Calculated properties

We ran r2SCAN meta-GGA on ThPdIn (space group #189) and found that its elastic constant (C11) is 150 GPa, its elastic constant (C12) is 66.7 GPa, its elastic constant (C13) is 96.2 GPa, its elastic constant (C33) is 156 GPa and its elastic constant (C44) is 51.2 GPa.
We ran r²SCAN+rVV10 on cubic MgRh2O4(110) on tetragonal HfO2(100) and found that its work of separation is 2.33 J/m², its shortest distance across is 1.96 Å and its interface dipole is 0.78 eV.
When CuZn3 (space group #25) is calculated with r2SCAN meta-GGA, the elastic constant (C11) is 169 GPa, the elastic constant (C12) is 78.2 GPa, the elastic constant (C13) is 81.7 GPa, the elastic constant (C22) is 222 GPa, the elastic constant (C23) is 76.8 GPa and the elastic constant (C33) is 172 GPa.
We ran r2SCAN meta-GGA on Zr2Mn12GaSn11 (space group #187) and found that its net moment is 0.0 μB per atom.
We ran r2SCAN meta-GGA on Y2Al3Si (space group Pmm2) and found that its shear modulus is 50.2 GPa, its Young's modulus is 123 GPa, its Poisson ratio is 0.22, its density is 3.77 g/cm³, its hydrostatic bulk modulus is 63.7 GPa and its universal anisotropy index is 1.9.
We ran HSE06 hybrid DFT on a EuIn2Ir4Ge4(100) slab (space group #121) (10.4 Å film) and found that its net moment is 0.7 μB per atom.
When hexagonal yttrium fluorosulfide is calculated with r²SCAN shifted to the HSE06 gap, the refractive index at 589 nm (across c) is 2.13 and the refractive index at 589 nm (along c) is 2.22.
We ran r2SCAN meta-GGA on orthorhombic magnesium germanium nitride and found that its electron Frohlich coupling is 0.624, its electron polaron binding is 59 meV, its electron polaron mass is 0.30 m_e, its hole Frohlich coupling is 1.40 and its hole polaron binding is 135 meV.
We ran BEEF-vdW on HfCo2Ag (space group #123) and found that its calculated band gap is 0.0 eV.
When Li3Ge3P7 (space group #11) is calculated with r2SCAN meta-GGA, the nearest neighbours (P–P) is 2.21 Å, the nearest neighbours (Ge–P) is 2.29 Å and the nearest neighbours (Li–P) is 2.46 Å.
We ran linear response in r²SCAN on Sr2Pd7ZnP3 (space group #119) and found that its electron-phonon coupling λ is 0.35.
We ran r²SCAN and r²SCAN+rVV10 on Sr4SnS5 (space group #79) and found that its largest Pockels coefficient is 11.1 pm/V, its largest n3r is 151 pm/V and its largest n3r over the permittivity along the field is 11.6 pm/V.
We ran PET-MAD-S 1.6 (machine-learned potential) on TiW2N3 (space group #155) and found that its volume is 10 Å³ per atom.
We ran r²SCAN+U on Mn3O5F (space group #12) and found that its electrons per atom (filled shells, Mn 3d) is 4.8, its band centre from the Fermi level (filled shells, Mn 3d) is -4.79 eV, its electrons per atom (filled shells, O 2p) is 5.0, its band centre from the Fermi level (filled shells, O 2p) is -3.93 eV, its electrons per atom (filled shells, F 2p) is 5.6 and its band centre from the Fermi level (filled shells, F 2p) is -6.13 eV.
We ran SOGGA on ε-Fe2N-type ditungsten carbide and found that its density of states within about 0.4 eV of the Fermi level is 0.541 states/eV per atom.
When a tetragonal Si3Ge(112) [diamond structure (110)]/cubic CaF2(110) stack is calculated with r²SCAN+rVV10 with HSE06 band edges, the valence offset (film less substrate) is 6.91 eV and the conduction offset (film less substrate) is -1.76 eV.
When Mo2O3(PO4)2 (space group #11) is calculated with r2SCAN meta-GGA, the energy above hull is 7 meV/atom, the cohesive energy is 5.47 eV/atom and the density is 3.42 g/cm³.
When PmSnSbO6 (space group P-31c) is calculated with r2SCAN meta-GGA (remark: 4f levels left out), the calculated least direct gap is 3.99 eV, the calculated band gap with spin-orbit coupling is 3.90 eV and the calculated least direct gap with spin-orbit coupling is 3.98 eV.
We ran r2SCAN meta-GGA on Sr2Pd2Al3 (space group #12) and found that its width of hyperbolic range is 0.00 eV and its mean interband ε2 from 800 to 2500 nm is 29.
When CsTl3Bi2 (space group #65) is calculated with r²SCAN+rVV10, the net moment is 0.0 μB per atom.
We ran r2SCAN meta-GGA on LaAg2Al2 (space group #139) (remark: metallic, and in good metals electrons carry most of the heat) and found that its electronic thermal conductivity by Wiedemann Franz at 300 K is 40 W/(m K), its bulk over shear modulus is 2.44, its longitudinal sound speed is 4.45 km/s, its transverse sound speed is 2.29 km/s, its mean sound speed is 2.57 km/s, its Debye temperature is 275 K and its minimum lattice thermal conductivity is 0.65 W/(m K).
When tetragonal Mo5Ge3(100) on tetragonal RbAlF4(001) is calculated with r²SCAN+rVV10, the shortest distance across is 2.45 Å and the interface dipole is 2.38 eV.
When tetragonal CsAuBr3 perovskite is calculated with r²SCAN + spin-orbit coupling (remark: The undoped crystal's own electrons and holes change the coefficient by 10 μV/K or more up to 10¹⁹ per cm³ at 600 K and up to 10¹⁹ at 900 K, and the second set's often at heavier doping and lower temperature too. Those values hang on the gap, and on giving electrons and holes the same relaxation time. r2SCAN usually makes a gap too narrow. HSE06 gives these bands a gap of 0.72 eV), the undoped Seebeck coefficient with scattering by density of states (300 K) is 233 μV/K, the undoped Seebeck coefficient with scattering by density of states (600 K) is 36 μV/K and the undoped Seebeck coefficient with scattering by density of states (900 K) is -15 μV/K.
When TiTaNi (space group #69) is calculated with r2SCAN meta-GGA, the quadrupole coupling size (Ta) is 1291 MHz, the highest NQR line (Ta) is 259 MHz, the field gradient Vzz (Ni) is -2.90 ×10²¹ V/m², the field gradient's asymmetry (Ni) is 0.30, the quadrupole coupling size (Ni) is 11.3 MHz and the highest NQR line (Ni) is 5.76 MHz.